First-principles data

[r2SCAN with spin–orbit coupling] Sr2ZnTeO6 [C2/m], electron carriers: thermopower at room temperature for a doping level of 1e+18 cm⁻³ = -363 uV/K, thermopower at room temperature for a doping level of 1e+19 cm⁻³ = -176 uV/K, thermopower at room temperature for a doping level of 1e+20 cm⁻³ = -51 uV/K